First-principles data

Within PBE, ordered In0.5Ga0.5P0.5As0.5 (P3m1, trigonal) is found to have a unit cell volume of 100.4 Å³, a number of atoms in the cell of 4 and a volume per atom of 25.09 Å³.